DFT results

TiS₃ [Cmcm] by HSE06+D3(BJ) => unit cell volume 280.1 Å³, number of atoms in the cell 16, volume per atom 17.50 Å³
NaHSeO4 [P21/c] by DFT-PBE => unit cell volume 388.8 Å³, number of formula units Z 4, volume per atom 13.89 Å³
Cs₃Co₂Fe₂O₈ [P2] by r²SCAN+U => unit cell volume (15 atoms) 288.4 Å³
ordered Hf₀.₅Zr₀.₅O₂ [P2₁/m] by DFT-PBEsol => unit cell volume 132.2 Å³, number of atoms in the cell 12
Ti₆SiC₂F₆ [P3̄1m] by r²SCAN+rVV10 => unit cell volume 181.0 Å³, number of formula units Z 1
C₈H₁₀N₂O₆ [P1] by rVV10 => unit cell volume (26 atoms) 235.1 Å³
BaCu4S4 [P-3m1] by r²SCAN+rVV10 => unit cell volume 161.5 Å³, number of atoms in the cell 9
ReRh2Pt [P4mm] by DFT (r2SCAN) => unit cell volume 57.20 Å³, number of atoms in the cell 4, volume per atom 14.30 Å³
Sr₂Ir₃O₈ [R3̄m] by DFT-PBEsol => unit cell volume (hexagonal axes) 540.7 Å³, number of atoms in the cell 39
Fe₃Co₄Si [R3̄m] by DFT (r2SCAN) => unit cell volume (hexagonal axes, 24 atoms) 269.3 Å³
ordered ZrW₀.₅Mo₁.₅ [R3̄m] by DFT (r2SCAN) => unit cell volume (hexagonal axes, 18 atoms) 329.4 Å³
Mo₃SSe₅ [Cm] by rev-vdW-DF2 => unit cell volume (Z = 2) 361.6 Å³
YAlGeTe [P-3m1] by r²SCAN+rVV10 => unit cell volume (Z = 2) 211.6 Å³
NbPt2Ni [I-4m2] by DFT (LDA) => unit cell volume 113.6 Å³, number of atoms in the cell 8, volume per atom 14.20 Å³
ordered Mg₀.₂₅Cd₀.₅Zn₀.₂₅Se [P1] by DFT (r2SCAN) => unit cell volume (16 atoms) 425.5 Å³
Pb₂TiVS₆ [Pmm2] by DFT (LDA) => unit cell volume (Z = 1) 211.8 Å³
double perovskite NiMnSc₂O₆ by r²SCAN+U => unit cell volume (20 atoms) 197.2 Å³
cubic perovskite BaRuO₃ by OFR2 (remark: doubtful) => unit cell volume 63.70 Å³, number of atoms in the cell 5
LiNi₄O₄F [I4/mmm] by r²SCAN+U => unit cell volume 180.8 Å³, number of formula units Z 2, volume per atom 9.040 Å³
Sc₂ZrPt₃ [Immm] by DFT-PBEsol => unit cell volume (Z = 2) 220.4 Å³
TlNiInI6 [P312] by r²SCAN+U+rVV10 => unit cell volume 347.4 Å³, number of formula units Z 1
MgZnSn2O6 [R3] by r²SCAN+rVV10 => unit cell volume (hexagonal axes) 337.4 Å³, number of atoms in the cell 30
Pt₂Tl₂Ga [P3̄m1] by DFT (r2SCAN) => unit cell volume (Z = 1) 109.0 Å³
AgGaS2 [P3m1] by PBE+D3(BJ) => unit cell volume (Z = 2) 179.4 Å³